With SevenNet-l3i5 (machine-learned potential), we obtain for Mg3ZnSe4 (P4/mmm) a unit cell volume of 164.5 Å³ and a number of atoms in the cell of 8.
With MACE-MPA-0 (machine-learned potential), we obtain for In5As4Sb (No. 119) a unit cell volume of 619.6 Å³, a number of formula units Z of 2 and a volume per atom of 30.98 Å³.
Calculations on orthorhombic Ba2SiO4 with MACE-MPA-0 (a learned potential that was trained on PBE), at its own relaxed structure and not DFT's yield a unit cell volume of 466.8 Å³ and a number of atoms in the cell of 28.
Calculations on Ni4Pt2Si3 (No. 38) with MACE-MPA-0 (machine-learned potential) yield a unit cell volume of 227.8 Å³ and a number of formula units Z of 2.
With MACE-MPA-0 (machine-learned potential), we obtain for ordered GaAs0.5Sb0.5 (No. 160) a unit cell volume (hexagonal axes, 24 atoms) of 642.2 Å³.
Calculations on RuPdAl2 (No. 123) with PET-OMAD-S (machine-learned potential) yield a unit cell volume of 53.67 Å³ and a number of atoms in the cell of 4.
Calculations on Ti2N2ClBr (No. 25) with PET-OMat-S+D3(BJ) (machine-learned potential) yield a unit cell volume (6 atoms) of 103.4 Å³.
Calculations on TiZrC (No. 166) with SevenNet-0 (machine-learned potential) yield a unit cell volume (hexagonal axes, 18 atoms) of 278.3 Å³.
With r2SCANh, we obtain for trirutile Bi2MgO6 a unit cell volume of 225.5 Å³, a number of atoms in the cell of 18 and a volume per atom of 12.53 Å³.
Calculations on NbFeAl (P-62m) with DFT (r2SCAN) yield a unit cell volume of 131.6 Å³ and a number of formula units Z of 3.
With r2SCAN+rVV10, we obtain for CsYSe2 (No. 166) a unit cell volume (hexagonal axes, Z = 3) of 383.6 Å³.
With DFT-LDA, we obtain for Sr3CaLi2 (P4/mmm) a unit cell volume (6 atoms) of 225.9 Å³ and a volume per atom of 37.65 Å³.